When Cu$_2$NbO$_4$F (space group Cmc2$_1$, orthorhombic) is calculated with DFT (r2SCAN), the ΔH$_f$ is -1.8 eV per atom.
When Sc$_2$Ge (space group P$\bar{3}$m1, trigonal) is calculated with DFT (LDA), the ΔH$_f$ is -0.3 eV per atom.
We ran DFT (r2SCAN) on Lu$_2$Ti$_2$O$_5$Se$_2$ (space group I4/mmm, tetragonal) and found that its ΔH$_f$ is -3.0 eV per atom.
We ran DFT (r2SCAN) on TmNiB4 (space group Pbam) and found that its ΔH$_f$ is -0.6 eV per atom.
When Na$_3$AsF$_6$ (space group P2$_1$/c, monoclinic) is calculated with DFT (r2SCAN), the ΔH$_f$ is -2.6 eV per atom.
We ran PET-OMAD-S (machine-learned potential) on Cu$_3$In$_2$Sb (space group P4/mmm, tetragonal) (remark: doubtful: it relaxed to a cell whose proportions differ from the given one's by over 8%) and found that its ΔH$_f$ is 0.2 eV per atom.
When PdGeSe$_4$ (space group P2/m, monoclinic) is calculated with r²SCAN+rVV10, the ΔH$_f$ is -0.3 eV per atom.
We ran r²SCAN0 on Mg$_2$GeSe$_4$ (space group Pnma, orthorhombic) and found that its ΔH$_f$ is -1.1 eV per atom.
We ran DFT (r2SCAN) on Na$_2$ZnSn$_2$S$_6$ (space group Fdd2, orthorhombic) and found that its ΔH$_f$ is -0.9 eV per atom.
When Ta$_2$WPtSe$_8$ (space group P3m1, trigonal) is calculated with rVV10, the ΔH$_f$ is -0.4 eV per atom.
When RuCo$_2$IrRh$_2$Al$_6$ (space group Pmm2, orthorhombic) is calculated with TM (remark: doubtful: it includes the strain energy of another functional's geometry), the ΔH$_f$ is -0.8 eV per atom.
We ran DFT (r2SCAN) on PdAg$_2$F (space group R3m, rhombohedral) and found that its ΔH$_f$ is -0.6 eV per atom.
When germanium(II) sulfide (GeS) (space group Pmma, orthorhombic) is calculated with r²SCAN+rVV10, the ΔH$_f$ is -0.2 eV per atom. Experimentally, GeS (Pnma) has a formation enthalpy of -69 kJ/mol (298 K).
When HfAuMg$_2$ (space group F$\bar{4}$3m, cubic) is calculated with DFT-PBEsol, the ΔH$_f$ is -0.2 eV per atom.
When La4CoBi2 (space group I4/mmm) is calculated with DFT-PBEsol, the ΔH$_f$ is -0.7 eV per atom.
We ran DFT (r2SCAN) on Ba7Mo4O19 (space group C2/m) and found that its ΔH$_f$ is -2.8 eV per atom.
When phe-beryllium phosphorus nitride is calculated with hybrid DFT (HSE06), the ΔH$_f$ is -0.8 eV per atom.
When K$_2$PtSeS (space group Imm2, orthorhombic) is calculated with r²SCAN+rVV10, the ΔH$_f$ is -1.1 eV per atom.
We ran BEEF-vdW on Fe$_4$ZnGa (space group C2/m, monoclinic) (remark: doubtful: it includes the strain energy of another functional's geometry) and found that its ΔH$_f$ is -0.1 eV per atom.
We ran DFT (r2SCAN) on Ac$_2$SeH$_4$ (space group R$\bar{3}$m, rhombohedral) and found that its ΔH$_f$ is -1.2 eV per atom.
When Ruddlesden-Popper SrSm$_2$Al$_2$O$_7$ is calculated with DFT (r2SCAN), the ΔH$_f$ is -3.5 eV per atom.
When Ba$_4$Ru$_4$As$_3$P (space group I4mm, tetragonal) is calculated with r²SCAN+SOC, the ΔH$_f$ is -0.8 eV per atom.
When FePt2O6 (space group P-31m) is calculated with DFT (r2SCAN), the ΔH$_f$ is -0.8 eV per atom.
When FeHfNS$_2$ (space group P3m1, trigonal) is calculated with r²SCAN+rVV10, the ΔH$_f$ is -1.2 eV per atom.